DFT-PBEsol run on intermetallic Fe2Co2NiPt3 (Fmmm) finished: mean Pt–neighbor distance (12 nearest neighbors) = 2.614 angstrom